Computed values

crystal, space group, functional, conventional cell volume [Å³], number of atoms in the cell
GdAlO3 perovskite, Pnma, r²SCAN, 207.4, 20